DFT results

formula, symmetry, system, method, remark, result
hexagonal tantalum iron boride (TaFeB₄), #191, -, DFT-r2SCAN, -, principal EFG component V_zz at the B site 0.60 ×10²¹ V/m²; asymmetry parameter of the electric field gradient at B 0.14; magnitude of the B quadrupole coupling constant 0.590 MHz; highest pure quadrupole resonance frequency of boron 0.296 MHz
monoclinic Au₂AsP₂, #12, -, r2SCAN with spin–orbit coupling, "The undoped crystal's own electrons and holes change the coefficient by 10 μV/K or more up to 10²⁰ per cm³ at 300 K, up to 10²⁰ at 600 K and up to 10²⁰ at 900 K, and the second set's often at heavier doping and lower temperature too. Those values, of which some even have their sign reversed, hang on the overlap, and on giving electrons and holes the same relaxation time. r2SCAN can close a real gap. HSE06 gives these bands no gap", intrinsic S at room temperature (DOS scattering model) -40 uV/K; intrinsic S at T = 600 K (DOS scattering model) -59 uV/K; intrinsic S at T = 900 K (DOS scattering model) -53 uV/K
cubic barium erbium ruthenium oxide (Ba₂ErRuO₆), #225, -, DFT-r2SCAN, -, avg. Bader vol. (Ba) 22.2 Å3; avg. Bader vol. (Er) 11.9 Å3; avg. Bader vol. (Ru) 9.6 Å3; avg. Bader vol. (O) 12.9 Å3
"crystalline Ru₃Zr in contact with HfO₂, interfacial oxygen 2 nm⁻²", -, -, r2SCAN with HSE06 band edges, a learned potential made the glass; doubtful, φ_Bp 3.76 eV
monoclinic Ta₂LaSrO₃N₃, #7, -, DFT-r2SCAN, -, net magnetization 0.00 μB/atom
orthorhombic ordered Mg₀.₅Cd₀.₅Se, #31, -, r2SCAN+rVV10, -, net magnetization 0.00 μB/atom
hexagonal titanium vanadium boride (TiVB₄), #191, (101̄3)-oriented surface, DFT-r2SCAN, -, WF 4.27 eV
orthorhombic zinc gallate (ZnGa₂O₄), #74, "Al on the Zn site, optimal growth conditions for forming the defect", r2SCAN with HSE06 band edges, further charges may be stable, "defect formation energy ΔH_D,q (q = +1, E_F = E_V) -2.96 eV"